GeBrCl4 (space group P-3) | r²SCAN | average electron effective mass 0.75 m_0